DFT results

Crystal	Space group	Theory	Result
TiNbMoGa	P4mm	DFT (r2SCAN)	electrons per atom (filled shells, Ga 4s) 1.1; band centre from the Fermi level (filled shells, Ga 4s) -7.03 eV; electrons per atom (filled shells, Ga 4p) 2.4; band centre from the Fermi level (filled shells, Ga 4p) -2.78 eV
IrSbAs	P21/c	DFT (r2SCAN)	electrons per atom (filled shells, Ir 5d) 8.0; band centre from the valence band top (filled shells, Ir 5d) -3.09 eV; electrons per atom (filled shells, Sb 5s) 1.7; band centre from the valence band top (filled shells, Sb 5s) -9.29 eV; electrons per atom (filled shells, Sb 5p) 3.2; band centre from the valence band top (filled shells, Sb 5p) -3.32 eV
LaZr2Si4	Immm	DFT (r2SCAN)	electrons per atom (filled shells, La 5d) 2.5; band centre from the Fermi level (filled shells, La 5d) -3.14 eV; electrons per atom (filled shells, La 4f) 0.2; band centre from the Fermi level (filled shells, La 4f) -2.15 eV; electrons per atom (filled shells, Zr 4d) 3.2; band centre from the Fermi level (filled shells, Zr 4d) -2.40 eV
Cs2NaCmAt6	Fm-3m	r2SCAN+rVV10	electrons per atom (filled shells, Cs 5p) 6.0; band centre from the valence band top (filled shells, Cs 5p) -8.01 eV; electrons per atom (filled shells, Cm 6d) 1.9; band centre from the valence band top (filled shells, Cm 6d) -2.58 eV; electrons per atom (filled shells, Cm 5f) 7.2; band centre from the valence band top (filled shells, Cm 5f) -2.80 eV
Ba6HgTe3I2	C2/m	r2SCAN+rVV10	electrons per atom (filled shells, Te 5p) 5.4; band centre from the Fermi level (filled shells, Te 5p) -3.34 eV; electrons per atom (filled shells, I 5p) 5.7; band centre from the Fermi level (filled shells, I 5p) -5.35 eV
KTl2NbS4	Pmn21	r2SCAN+rVV10	electrons per atom (filled shells, S 3p) 4.6; band centre from the valence band top (filled shells, S 3p) -1.93 eV
VMnFeSi	F-43m	DFT (r2SCAN)	electrons per atom (filled shells, Si 3p) 3.1; band centre from the Fermi level (filled shells, Si 3p) -4.70 eV
InGa4Sb5	R3m	r2SCAN+rVV10	electrons per atom (filled shells, In 5s) 1.1; band centre from the valence band top (filled shells, In 5s) -6.26 eV; electrons per atom (filled shells, In 5p) 1.9; electrons per atom (filled shells, Ga 4s) 1.2; band centre from the valence band top (filled shells, Ga 4s) -7.12 eV; electrons per atom (filled shells, Ga 4p) 2.0